DFT results

SrPt2SnSb (P4/nmm) | r²SCAN | absorptive part of the interband relative permittivity at 3 eV: 6.2 | absorptive part of the interband relative permittivity at 5 eV: 6.5
Mg$_8$RhGa$_2$ (No. 12) | r²SCAN | absorptive part of the interband relative permittivity at 0.5 eV: 63 | absorptive part of the interband relative permittivity at 0.75 eV: 42 | absorptive part of the interband relative permittivity at 1 eV: 31 | absorptive part of the interband relative permittivity at 1.25 eV: 32 | absorptive part of the interband relative permittivity at 1.5 eV: 39 | absorptive part of the interband relative permittivity at 2 eV: 27
Mo2RuPd (I4/mmm) | r²SCAN | absorptive part of the interband relative permittivity at 0.5 eV: 32 | absorptive part of the interband relative permittivity at 0.75 eV: 42 | absorptive part of the interband relative permittivity at 1 eV: 49 | absorptive part of the interband relative permittivity at 1.25 eV: 50 | absorptive part of the interband relative permittivity at 1.5 eV: 45 | absorptive part of the interband relative permittivity at 2 eV: 44
TiV$_5$C$_3$ (No. 12) | r²SCAN | absorptive part of the interband relative permittivity at 3 eV: 14 | absorptive part of the interband relative permittivity at 5 eV: 8.9
CaY$_6$Se$_8$ (No. 225) | r2SCAN+rVV10 | absorptive part of the interband relative permittivity at 0.5 eV: 1.6 | absorptive part of the interband relative permittivity at 0.75 eV: 0.71 | absorptive part of the interband relative permittivity at 1 eV: 1.7 | absorptive part of the interband relative permittivity at 1.25 eV: 5.0 | absorptive part of the interband relative permittivity at 1.5 eV: 2.0 | absorptive part of the interband relative permittivity at 2 eV: 1.1
Mg$_5$Sn$_6$ (No. 71) | r²SCAN | absorptive part of the interband relative permittivity at 0.5 eV: 169 | absorptive part of the interband relative permittivity at 0.75 eV: 64 | absorptive part of the interband relative permittivity at 1 eV: 23 | absorptive part of the interband relative permittivity at 1.25 eV: 11 | absorptive part of the interband relative permittivity at 1.5 eV: 6.3 | absorptive part of the interband relative permittivity at 2 eV: 3.3
LaMg3Zn (P21/m) | r²SCAN | absorptive part of the interband relative permittivity at 3 eV: 9.4 | absorptive part of the interband relative permittivity at 5 eV: 2.9
AgZn (No. 63) | r²SCAN | absorptive part of the interband relative permittivity at 0.5 eV: 18 | absorptive part of the interband relative permittivity at 0.75 eV: 9.1 | absorptive part of the interband relative permittivity at 1 eV: 13 | absorptive part of the interband relative permittivity at 1.25 eV: 15 | absorptive part of the interband relative permittivity at 1.5 eV: 12 | absorptive part of the interband relative permittivity at 2 eV: 11
YbCd$_2$Sb$_2$ (No. 164) | r2SCAN+rVV10 | absorptive part of the interband relative permittivity at 0.5 eV: 7.7 | absorptive part of the interband relative permittivity at 0.75 eV: 6.5 | absorptive part of the interband relative permittivity at 1 eV: 8.4 | absorptive part of the interband relative permittivity at 1.25 eV: 8.4 | absorptive part of the interband relative permittivity at 1.5 eV: 6.5 | absorptive part of the interband relative permittivity at 2 eV: 6.1
Ti$_6$SnSb (No. 200) | r²SCAN | absorptive part of the interband relative permittivity at 0.5 eV: 44 | absorptive part of the interband relative permittivity at 0.75 eV: 49 | absorptive part of the interband relative permittivity at 1 eV: 36 | absorptive part of the interband relative permittivity at 1.25 eV: 29 | absorptive part of the interband relative permittivity at 1.5 eV: 28 | absorptive part of the interband relative permittivity at 2 eV: 22
YPd$_4$Au$_2$ (No. 139) | r²SCAN | absorptive part of the interband relative permittivity at 3 eV: 15 | absorptive part of the interband relative permittivity at 5 eV: 5.3
Hf3C2 (Fddd) | r²SCAN | absorptive part of the interband relative permittivity at 3 eV: 9.6 | absorptive part of the interband relative permittivity at 5 eV: 6.9
Pr$_6$Mg$_{23}$C (No. 225) | r²SCAN | absorptive part of the interband relative permittivity at 0.5 eV: 71 | absorptive part of the interband relative permittivity at 0.75 eV: 86 | absorptive part of the interband relative permittivity at 1 eV: 58 | absorptive part of the interband relative permittivity at 1.25 eV: 41 | absorptive part of the interband relative permittivity at 1.5 eV: 32 | absorptive part of the interband relative permittivity at 2 eV: 23
Ca$_3$MgCu$_3$ (No. 63) | r²SCAN | absorptive part of the interband relative permittivity at 0.5 eV: 89 | absorptive part of the interband relative permittivity at 0.75 eV: 48 | absorptive part of the interband relative permittivity at 1 eV: 32 | absorptive part of the interband relative permittivity at 1.25 eV: 19 | absorptive part of the interband relative permittivity at 1.5 eV: 13 | absorptive part of the interband relative permittivity at 2 eV: 7.5
LaMgIrO$_6$ (No. 149) | r²SCAN | absorptive part of the interband relative permittivity at 0.5 eV: 9.1 | absorptive part of the interband relative permittivity at 0.75 eV: 0.80 | absorptive part of the interband relative permittivity at 1 eV: 0.13 | absorptive part of the interband relative permittivity at 1.25 eV: 1.4 | absorptive part of the interband relative permittivity at 1.5 eV: 4.6 | absorptive part of the interband relative permittivity at 2 eV: 7.3
Ba$_2$AcPaN$_4$ (No. 10) | r²SCAN | absorptive part of the interband relative permittivity at 3 eV: 3.6 | absorptive part of the interband relative permittivity at 5 eV: 5.4
YHf$_4$Zn$_5$ (No. 123) | r²SCAN | absorptive part of the interband relative permittivity at 3 eV: 14 | absorptive part of the interband relative permittivity at 5 eV: 7.2
TiCr2B2 (I4/mmm) | r²SCAN | absorptive part of the interband relative permittivity at 3 eV: 22 | absorptive part of the interband relative permittivity at 5 eV: 11
Nb4Sn2C (Pbam) | r²SCAN | absorptive part of the interband relative permittivity at 0.5 eV: 50 | absorptive part of the interband relative permittivity at 0.75 eV: 38 | absorptive part of the interband relative permittivity at 1 eV: 32 | absorptive part of the interband relative permittivity at 1.25 eV: 27 | absorptive part of the interband relative permittivity at 1.5 eV: 22 | absorptive part of the interband relative permittivity at 2 eV: 22
La$_3$Ag$_2$Ga (No. 123) | r²SCAN | absorptive part of the interband relative permittivity at 0.5 eV: 49 | absorptive part of the interband relative permittivity at 0.75 eV: 46 | absorptive part of the interband relative permittivity at 1 eV: 35 | absorptive part of the interband relative permittivity at 1.25 eV: 35 | absorptive part of the interband relative permittivity at 1.5 eV: 25 | absorptive part of the interband relative permittivity at 2 eV: 15
CaRhGe$_2$ (No. 63) | r²SCAN | absorptive part of the interband relative permittivity at 0.5 eV: 39 | absorptive part of the interband relative permittivity at 0.75 eV: 35 | absorptive part of the interband relative permittivity at 1 eV: 29 | absorptive part of the interband relative permittivity at 1.25 eV: 19 | absorptive part of the interband relative permittivity at 1.5 eV: 15 | absorptive part of the interband relative permittivity at 2 eV: 9.5
YPtZn$_3$ (No. 63) | r²SCAN | absorptive part of the interband relative permittivity at 3 eV: 7.8 | absorptive part of the interband relative permittivity at 5 eV: 5.9
TiNi4Ge (C2/m) | r²SCAN | absorptive part of the interband relative permittivity at 3 eV: 21 | absorptive part of the interband relative permittivity at 5 eV: 9.8
YMgSe$_2$ (No. 160) | r²SCAN | absorptive part of the interband relative permittivity at 3 eV: 3.2 | absorptive part of the interband relative permittivity at 5 eV: 7.2